We ran r2SCAN+rVV10+SOC on ZrC12 (Fm-3m) and found that its volume of the unit cell (52 atoms) is 367.7 Å³.

When Zn3HfTi2N6 (P3m1) is calculated with DFT (PBEsol), the volume of the unit cell (12 atoms) is 131.2 Å³ and the volume per atom is 10.93 Å³.

We ran DFT-LDA on ordered Cd0.75Zn0.25Te (Amm2) and found that its volume of the unit cell (16 atoms) is 510.6 Å³.

When GaAl7As8 (P3m1) is calculated with r2SCAN meta-GGA, the volume of the unit cell is 366.0 Å³ and the number of formula units Z is 1.